Computed values

At the r2SCAN meta-GGA level, AlGePr in I4_1md shows a CIELAB lightness L* of 76, an a* of 0.00, a CIELAB b* of 6 and a C*ab of 6.

According to r2SCAN meta-GGA, Al2Ga4SbPAs4 in Cm has a formation enthalpy of -0.46 eV atom⁻¹.